Calculated properties

Q: What does r2SCAN+rVV10 give for GeSe3Si (space group P-31m) (temperature: 600 K)?
A: The median phonon group velocity (heat-carrying modes, κ_max direction) is 1.9 km s⁻¹ and the median lifetime of heat-carrying phonons along the direction of highest thermal conductivity is 5.9 ps.

Q: What does r2SCAN+rVV10 give for Tl4Y3US8 (space group R-3m)?
A: The energy above the convex hull is 19 meV atom⁻¹, the cohesion energy is 4.94 eV per atom and the mass per unit volume is 6.27 g/cc.